{"compound": "Na6Zn(SO4)4·2H2O", "space_group": "P-1", "method": "r2SCAN", "average volume per atom [Å³ per atom]": 11.2}